Simulation summary

formula  space group  theory  remark  result
trigonal MoS2Te2W  P3m1, trigonal  SevenNet-0+D3(BJ) (machine-learned potential)  -  volume of the conventional unit cell 121.1 Å³; number of atoms in the cell 6; volume per atom 20.18 Å³
orthorhombic AlAsIn3P3  Amm2, orthorhombic  DFT-r2SCAN  -  unit cell volume 399.0 Å³; number of formula units Z 2; volume per atom 24.94 Å³
tetragonal C2Mo  I4/mmm, tetragonal  DFT-PBE  -  cell volume (Z = 2) 55.92 Å³
cubic FeIn4MnO8  F-43m, cubic  SevenNet-0 (machine-learned potential)  not the ground state  unit cell volume 761.0 Å³; number of atoms in the cell 56
hexagonal CuLaSb  P63/mmc, hexagonal  DFT-PBEsol  -  unit-cell volume 285.3 Å³; number of formula units Z 4
rhombohedral Ge4Pd2Pt  R-3m, rhombohedral  HISS  -  unit cell volume (hexagonal axes, 21 atoms) 361.2 Å³
tetragonal CIn2Ti4  I41/amd, tetragonal  DFT-r2SCAN  -  volume of the unit cell (Z = 4) 457.0 Å³
PtCo3Sn2Si2  Pm  DFT-PBEsol  -  volume of the unit cell (Z = 1) 118.2 Å³
C28H26O4N8S14  P-1  HSE06+D3  -  conventional cell volume 1009 Å³; number of formula units Z 1; volume per atom 12.61 Å³
tetragonal Al7Ni3Pt2Rh2  P4/mmm, tetragonal  MS-PBEl  -  unit cell volume (14 atoms) 181.7 Å³; volume per atom 12.98 Å³
LaRuOsSi2  I-4m2  DFT-HSE06  -  conventional cell volume (Z = 2) 177.2 Å³; volume per atom 17.72 Å³
ZrNb3Si4  Pmm2  PET-MAD-S 1.6 (machine-learned potential)  -  cell volume (Z = 1) 132.5 Å³
tetragonal CuGaPdPt  P4mm, tetragonal  optB86b-vdW  -  volume of the unit cell (4 atoms) 55.96 Å³
tetragonal Cu2NiTa  P4/mmm, tetragonal  DFT-r2SCAN  -  unit-cell volume 51.15 Å³; number of formula units Z 1
cubic AlCuGa  F-43m, cubic  PET-OMat-S (machine-learned potential)  -  unit-cell volume 193.3 Å³; number of atoms in the cell 12
trigonal CHf6N5  P-3m1, trigonal  PET-MAD-S 1.6 (machine-learned potential)  -  cell volume V (Z = 1) 141.4 Å³; volume per atom 11.78 Å³
tetragonal GeHfO4  I41md, tetragonal  DFT-PBE  -  unit-cell volume 270.4 Å³; number of atoms in the cell 24
M'-YTaO4  P2/c  MACE-MPA-0 (machine-learned potential)  -  volume of the unit cell (12 atoms) 152.8 Å³
monoclinic GeMg38O40  P2/m, monoclinic  DFT-r2SCAN  -  volume of the conventional unit cell (Z = 1) 742.6 Å³
trigonal BInN2  P-3m1, trigonal  rVV10  -  cell volume (Z = 2) 111.0 Å³
AuAg  Pmma  BEEF-vdW  -  conventional cell volume (4 atoms) 74.42 Å³
VZn2Ga  P4/mmm  DFT-PBEsol  -  unit-cell volume 53.92 Å³; number of atoms in the cell 4
cubic MoNbV2  F-43m, cubic  HISS  -  cell volume (16 atoms) 234.6 Å³; volume per atom 14.67 Å³
rhombohedral CdCl2Mg  R-3m, rhombohedral  r2SCAN+rVV10  -  unit cell volume (hexagonal axes) 320.6 Å³; number of formula units Z 3
tetragonal Ga2GeNi12Ta  I4/mmm, tetragonal  DFT-PBEsol  -  unit cell volume 358.7 Å³; number of formula units Z 2
tetragonal HgMgTe2  P-4m2, tetragonal  r2SCAN+rVV10  -  unit cell volume 136.1 Å³; number of atoms in the cell 4
tetragonal F4Fr5H  I4/m, tetragonal  DFT-HSE06  -  unit cell volume (20 atoms) 614.8 Å³; volume per atom 30.74 Å³
tetragonal AlCo2Ni  P4/mmm, tetragonal  revTPSS  -  volume of the conventional unit cell 44.12 Å³; number of atoms in the cell 4
orthorhombic AlO4Ta  Cmc21, orthorhombic  PET-OMat-S (machine-learned potential)  -  unit cell volume 293.9 Å³; number of formula units Z 4; volume per atom 12.25 Å³
RbSrMgIn  F-43m  PET-OMat-S (machine-learned potential)  -  unit cell volume 616.6 Å³; number of atoms in the cell 16
hexagonal FSeY  P63/mmc, hexagonal  DFT-r2SCAN  -  unit cell volume 256.9 Å³; number of atoms in the cell 12
tetragonal Ga2Ir3Zn  P4/mmm, tetragonal  DFT-r2SCAN  -  unit cell volume (Z = 1) 82.14 Å³